First-principles data

Sr3BaSi2 (space group Pmc21) by r²SCAN -> isochoric heat capacity (50 K) 69.6 J/(mol K), isochoric heat capacity (100 K) 114.6 J/(mol K), isochoric heat capacity (200 K) 139.2 J/(mol K), isochoric heat capacity (298 K) 144.6 J/(mol K), isochoric heat capacity (600 K) 148.2 J/(mol K), isochoric heat capacity (1000 K) 149.4 J/(mol K)
Co3Zr2 (space group Cmce) by r²SCAN -> energy above hull 84 meV/atom, cohesive energy 5.30 eV/atom, states at Fermi level 0.72 per eV per atom, unenhanced Sommerfeld coefficient 8.45 mJ/(mol K²), density 7.78 g/cm³
Al0.65Na0.35O1.15 glass by r²SCAN+rVV10 (remark: a learned potential made the glass) -> vibrational entropy at 300 K 2.06 k_B per atom, zero-point energy 80.6 meV/atom
GaCoFeTa (space group F-43m) by PBEsol+DMFT -> electronic heat capacity coefficient γ 22.696 mJ/(mol K²)